DFT results

Compound; Space group; Method; Result
Rh7Pt3; C2/m; r2SCAN; "unscreened plasma energy of free electrons 8.35 eV; least unscreened plasma energy over polarisations 7.91 eV; lowest plasmon 8.55 eV; plasmonic quality −ε1/ε2 at 633 nm 1.2; sunlight absorbed by an opaque piece 17 %; daylight through a 10 nm film 12 %"
Y3Ag2Au; No. 123; r2SCAN; "unscreened plasma energy of free electrons 4.97 eV; least unscreened plasma energy over polarisations 4.73 eV; lowest plasmon 11.60 eV; plasmonic quality −ε1/ε2 at 633 nm 0.68; sunlight absorbed by an opaque piece 38 %; daylight through a 10 nm film 55 %"
Ba2CeFeO6; No. 225; r2SCAN+U; "unscreened plasma energy of free electrons 2.13 eV; lowest plasmon 1.03 eV; width of clear window above plasmon 0.01 eV; sunlight absorbed by an opaque piece 78 %; daylight through a 10 nm film 84 %; mean interband ε2 from 800 to 2500 nm 1.8"
Ac2IrBr; R-3m; r2SCAN+rVV10; "unscreened plasma energy of free electrons 2.35 eV; least unscreened plasma energy over polarisations 0.93 eV; lowest plasmon 11.97 eV; sunlight absorbed by an opaque piece 59 %; daylight through a 10 nm film 52 %; width of hyperbolic range 0.00 eV"
Au2ZrSn; No. 123; r2SCAN; "unscreened plasma energy of free electrons 5.07 eV; least unscreened plasma energy over polarisations 4.67 eV; lowest plasmon 12.76 eV; sunlight absorbed by an opaque piece 44 %; daylight through a 10 nm film 23 %; width of hyperbolic range 0.00 eV"
La4MgGa2; R-3m; r2SCAN; "unscreened plasma energy of free electrons 2.66 eV; lowest plasmon 11.41 eV; sunlight absorbed by an opaque piece 42 %; daylight through a 10 nm film 21 %; width of hyperbolic range 0.00 eV; mean interband ε2 from 800 to 2500 nm 34"
SrPd2Si2; No. 70; r2SCAN; "unscreened plasma energy of free electrons 3.76 eV; least unscreened plasma energy over polarisations 3.59 eV; lowest plasmon 13.12 eV; plasmonic quality −ε1/ε2 at 633 nm 0.84; sunlight absorbed by an opaque piece 39 %; daylight through a 10 nm film 50 %"
YIr3Cu2; No. 191; r2SCAN; "unscreened plasma energy of free electrons 3.37 eV; least unscreened plasma energy over polarisations 3.18 eV; lowest plasmon 14.23 eV; plasmonic quality −ε1/ε2 at 633 nm 0.49; sunlight absorbed by an opaque piece 33 %; daylight through a 10 nm film 19 %"
YAg4Zn; C2/m; r2SCAN; "unscreened plasma energy of free electrons 3.95 eV; least unscreened plasma energy over polarisations 3.42 eV; lowest plasmon 9.44 eV; plasmonic quality −ε1/ε2 at 633 nm 0.43; sunlight absorbed by an opaque piece 35 %; daylight through a 10 nm film 27 %"
LaAg2SnSi; I4mm; r2SCAN; "unscreened plasma energy of free electrons 4.08 eV; least unscreened plasma energy over polarisations 3.75 eV; lowest plasmon 12.28 eV; interband onset 0.39 eV; sunlight absorbed by an opaque piece 46 %; daylight through a 10 nm film 26 %"
IrCuGa; P-6m2; r2SCAN; "unscreened plasma energy of free electrons 6.01 eV; least unscreened plasma energy over polarisations 5.16 eV; lowest plasmon 14.47 eV; plasmonic quality −ε1/ε2 at 633 nm 0.47; sunlight absorbed by an opaque piece 40 %; daylight through a 10 nm film 37 %"
Ta3SiS6; No. 193; r2SCAN; "unscreened plasma energy of free electrons 2.67 eV; least unscreened plasma energy over polarisations 1.36 eV; lowest plasmon 21.60 eV; sunlight absorbed by an opaque piece 64 %; daylight through a 10 nm film 37 %; width of hyperbolic range 0.00 eV"